Calculated properties

According to Boltzmann equation in r²SCAN, with Be's mass set to 36, BeH2 (space group I-42d) (temperature: 300, mass of: Be, mass: 36.0) has a share of κ_lat due to interband phonon tunnelling at 300 K (r2SCAN, Boltzmann equation, mass substitution on one element) of 2 %, a four-phonon contribution to the total scattering rate of heat-carrying phonons at 300 K with one element's mass modified (BTE, r2SCAN) of 25 %, a mean free path Λ_50 at which the normalized cumulative κ_lat reaches 0.5 (r²SCAN BTE, one element's mass modified, T = 300 K) of 23.5 nm, an a-axis lattice thermal conductivity κ_lat at 300 K with mass substitution on one element (r2SCAN, phonon BTE) of 18.73 W m⁻¹ K⁻¹, a κ_L along b at 300 K (r2SCAN, phonon BTE, modified mass for one element) of 18.73 W m⁻¹ K⁻¹ and a κ_ph ∥ c (300 K, phonon BTE, DFT-r2SCAN, modified mass for one element) of 17.77 W m⁻¹ K⁻¹.